Simulation summary

Formula	Space group	Case	Functional	Remark	Result
AgZn3	No. 59	-	r2SCAN	-	unscreened free-carrier plasma energy ħω_p 8.40 eV; smallest principal value of unscreened ħω_p 7.64 eV; first (lowest) plasmon energy 11.40 eV; localised surface plasmon Q factor (−ε1/ε2) for 633 nm light 0.08; solar absorptance of an opaque sample 25 %; fraction of daylight transmitted by a 10-nm-thick film 14 %
Al3PtSn2Y3	No. 189	-	r2SCAN	-	average volume per atom 21.9 Å³ per atom
MnRhTe	No. 216	-	r2SCAN	-	single-crystal elastic constant C12 98.48 GPa; single-crystal elastic constant C44 33.95 GPa; maximum spin magnetic moment on a single atom 4.146 Bohr magnetons; Poisson's ratio νH in the Hill approximation 0.382; longitudinal sound velocity vl (polycrystalline) 4.316 km s⁻¹; speed of sound (shear waves, polycrystal) 1.884 km s⁻¹
beta-InSe	-	interstitial Cl (Cl(i))	r2SCAN+rVV10, against HSE06's band edges	-	donor level below the CBM 0.06 eV; acceptor energy level EA measured from the top of the valence band 1.14 eV; energy separation between the deepest defect level and the nearest band edge 0.06 eV
Y2Ag3MgSe6	C2/m	-	r2SCAN	-	ε2 at 0.5 eV excluding the intraband (Drude) term 14; ε2 at 0.75 eV excluding the intraband (Drude) term 4.7; ε2 at 1 eV excluding the intraband (Drude) term 3.3; ε2 at 1.25 eV excluding the intraband (Drude) term 1.7; ε2 at 1.5 eV excluding the intraband (Drude) term 0.98; ε2 at 2 eV excluding the intraband (Drude) term 0.55
Ag6Ga8Zn	No. 148	-	r2SCAN	-	formation energy per atom 0.09 eV/atom
amorphous Zr0.8La0.2O1.38N0.35 in contact with gallium nitride	-	-	r2SCAN with hybrid band edges	a learned potential made the glass; this method failed a lab check: barrier for electrons	conduction band offset (CBO, the insulator relative to the semiconductor) 1.048 eV
Rb6OBr4	R-3c	holes	r2SCAN+SOC	The holes are so heavy that they may hop rather than move in bands, which the calculation assumes	thermopower at room temperature for a doping level of 1e+18 cm⁻³ 786 uV/K; thermopower at room temperature for a doping level of 1e+19 cm⁻³ 588 uV/K; thermopower at room temperature for a doping level of 1e+20 cm⁻³ 389 uV/K; thermopower at room temperature for a doping level of 1e+21 cm⁻³ 190 uV/K
MoSi3Tc4	No. 140	spin-orbit: if heavy	anisotropic Eliashberg theory in r2SCAN	-	r2SCAN superconducting critical temperature from the anisotropic Eliashberg equations with any spin–orbit coupling (SOC) correction applied 15.1 K
Cu3NbSSe3	No. 160	-	r2SCAN	-	one-dimensional rms displacement of Cu atoms at 0 K 0.051 angstrom; one-dimensional rms displacement of Nb atoms at 0 K 0.034 angstrom; one-dimensional rms displacement of Se atoms at 0 K 0.043 angstrom; one-dimensional rms displacement of S atoms at 0 K 0.050 angstrom
InS3Si	No. 1	-	r2SCAN+rVV10	-	calculated Kane energy parameter of the lowest vertical band-to-band transition 0.59 eV
F6GaK2Li	No. 225	-	rev-vdW-DF2	-	average volume per atom 12.9 Å³ per atom
CdI6Pb2	No. 12	-	MS0	-	me* 0.44 m₀
CV2	No. 164	at 300 K	r2SCAN	-	median speed of the phonons responsible for heat conduction along the hardest heat-flow direction 3.3 km s⁻¹; median relaxation time of heat-carrying phonons along the lowest-κ direction 31 ps
Pt2Ti2Y	No. 139	-	r2SCAN	-	calculated band gap including spin-orbit coupling 0.00 eV
Im-3m W(110) on F-43m InAs(110)	-	-	r2SCAN+rVV10	-	minimum atom–atom distance between film and substrate 2.51 angstrom; interface dipole potential 1.02 eV